According to BLYP, Ag$_2$CuAl$_3$ intermetallic in Pm has a density of states within about 0.2 eV of the Fermi energy of 0.333 states/eV per atom.
According to r2SCAN + SOC, ZnGeAsP in R3m (remark: The undoped crystal's own electrons and holes change the coefficient by 10 μV/K or more up to 10²⁰ per cm³ at 300 K, up to 10²⁰ at 600 K and up to 10²⁰ at 900 K, and the second set's often at heavier doping and lower temperature too. Those values, of which some even have their sign reversed, hang on the overlap, and on giving electrons and holes the same relaxation time. r2SCAN can close a real gap. HSE06 gives these bands a gap of 0.04 eV) has an intrinsic carrier concentration at 300 K of 2.1e+19 per cm³, an intrinsic carrier concentration at 600 K of 5.6e+19 per cm³ and an intrinsic carrier concentration at 900 K of 1e+20 per cm³.
At the HSE06 with spin-orbit coupling level, lead sulfide (PbS$_3$) in P2$_1$/m shows a HSE06 direct–fundamental gap difference including SOC of 0.10 eV and a HSE06 band gap reduction due to spin-orbit coupling of 0.00 eV.
At the r²SCAN level, a (11$\bar{2}$0)-oriented surface of YMgZn intermetallic in P$\bar{6}$2m (Mg termination above 2 Y) shows a work function φ of 3.2 eV.
According to HSE06, Mg3N2 in Pn-3m has a calculated E$_{gap}$ of 2.2 eV. Experiment gives Mg3N2 (anti-bixbyite, Ia-3) a band gap of 2.8 eV.
At the r²SCAN level, strontium magnesium iridium germanide (SrMgIrGe$_2$) in I$\bar{4}$m2 shows a ΔH$_f$ of -0.5 eV/atom.
At the PBEsol level, Hf2PdIr in Fm-3m shows a Poisson's ratio (Voigt–Reuss–Hill average) of 0.425.
According to r²SCAN, ScCu4In in F-43m has a first moment of the normalized scandium partial phonon density of states of 188 cm⁻¹, a first moment of the normalized copper partial phonon density of states of 164 cm⁻¹ and a first moment of the normalized indium partial phonon density of states of 118 cm⁻¹.